Computed values

Formula & Space group & Theory & Result \\
\hline
Zr$_2$Pd$_2$AlSb & #122 & r2SCAN & unit cell volume (24 atoms) 495.3 Å³; volume per atom 20.64 Å³ \\
Sc$_2$Co$_3$Si$_5$ & #15 & PBE & unit cell volume 552.4 Å³; number of atoms in the cell 40 \\